With BLYP, we obtain for YRu2RhB2 in Cmmm a cell volume V of 165.8 Å³ and a number of formula units Z of 2.